Calculated properties

We ran HSE06+SOC on holes in InPSe3S (#1) and found that its highest power factor over relaxation time (with a coefficient of at least 100 microvolt per K, 300 K) is 6.5 ×10¹⁰ W/(m K² s).
We ran r²SCAN on a neutral In vacancy in Au5InGe (P4/mmm) (28-atom cell) and found that its density of states within about 0.4 eV of the Fermi level is 0.340 states/eV per atom.
When AsTe2Se6 (C2/m) is calculated with PBEsol with the coupling to phonons, the Sommerfeld coefficient γ is 15.74 mJ/(mol K²).
We ran r²SCAN on Ca3Ga2P4 (#58) and found that its strongest infrared line is 276 cm-1, its strongest infrared line's intensity is 1197 km/mol, its total infrared intensity is 5081 km/mol and its highest polar longitudinal frequency is 379 cm-1.
When GeSi3 (P3m1) (at 8 GPa) is calculated with PET-MAD-S 1.6 (machine-learned potential), the volume is 19.2 Å³ per atom.
We ran r2SCAN with HSE06 band edges on a substitutional Cl impurity at the O site in scheelite LuVO4 (growth conditions giving the lowest defect formation energy) (remark: further charges may be stable) and found that its formation energy with Fermi level at valence band top (charge 0) is 1.89 eV.
When Ba2Zn3Sb2O2 (#139) is calculated with r²SCAN, the shear modulus is 29.2 GPa, the Young's modulus is 75.4 GPa, the Poisson ratio is 0.29, the density is 6.43 g/cm³, the hydrostatic bulk modulus is 56.6 GPa and the universal anisotropy index is 0.69.
When Y5Ag (#12) is calculated with r²SCAN, the shear modulus is 26.9 GPa, the Young's modulus is 66.7 GPa, the Poisson ratio is 0.24, the density is 5.03 g/cm³, the hydrostatic bulk modulus is 42.6 GPa and the universal anisotropy index is 0.52.